- cubic magnesium cadmium sulfide (Mg$_3$CdS$_4$) in P$\bar{4}$3m: DFT-PBEsol unit cell volume 184.4 Å³, number of formula units Z 1
- Al4TeSeS2 in P3m1, trigonal: PBE+D3(BJ) unit cell volume 194.2 Å³, number of formula units Z 1, volume per atom 24.28 Å³
- ThAsTe in P4/nmm: DFT-PBE unit cell volume 165.8 Å³, number of formula units Z 2
- orthorhombic scandium oxide (Sc$_2$O$_3$) in Pbcn: DFT-r2SCAN unit cell volume (Z = 4) 225.6 Å³
- tetragonal Ag$_2$HgGeTe$_4$ in I$\bar{4}$: DFT-r2SCAN unit cell volume 516.6 Å³, number of formula units Z 2, volume per atom 32.29 Å³
- orthorhombic La-Ag-Zn-In compound La$_2$Ag$_4$Zn$_3$In in Amm2: DFT-HSE06 unit cell volume 447.2 Å³, number of atoms in the cell 20, volume per atom 22.36 Å³
- rhombohedral MgHfGe$_3$O$_9$ in R$\bar{3}$: r2SCANh unit cell volume (hexagonal axes) 842.5 Å³, number of formula units Z 6
- monoclinic radium barium niobium oxide (Ra$_2$BaNb$_2$O$_8$) in C2/c: DFT-r2SCAN unit cell volume 947.4 Å³, number of formula units Z 4